Simulation summary

Calculations on ZrNb2N (P4/nmm) with r²SCAN yield a total magnetic moment of 0.00 μB per formula unit.
With PBE, we obtain for Mo2Co3Si (P63/mmc) a total magnetic moment of 0.01 μB/formula unit.
Calculations on In7Te (Fm-3m, cubic) with vdW-DF-cx yield a net magnetic moment of 0.00 μB per formula unit.
With LDA, we obtain for CeCuOSe (P4/nmm) a total spin moment of 0.99 μB/formula unit.
Calculations on W4SiB4H (Imm2) with r²SCAN yield a total spin moment of 0.00 μB per formula unit.
With PBE+U, we obtain for Ba3V2IrO9 (P63/mmc) a total magnetic moment per formula unit of 0.00 μB.
With r²SCAN+D3(BJ)-ATM, we obtain for Sc3Ti3W2Zn4 (I4/mmm, tetragonal) (remark: another spin order may be lower) a net magnetic moment of 1.21 μB/formula unit.
Calculations on cubic Laves phase ZrCo2 with r²SCAN yield a total magnetic moment per formula unit of 2.03 μB.
With BLYP, we obtain for SrFeO6I (P312, trigonal) (remark: not the ground state) a total magnetic moment of 5.00 μB/formula unit.
With r²SCAN, we obtain for SrAlTaO5 (C2/c, monoclinic) a total magnetic moment of 0.00 μB per formula unit.
With HSE06, we obtain for strontium tellurite (P21/m, monoclinic) a total spin moment per formula unit of 0.00 μB.
With PBEsol, we obtain for MnMgGe (I4mm, tetragonal) (remark: another spin order may be lower) a magnetic moment of 0.94 μB per formula unit.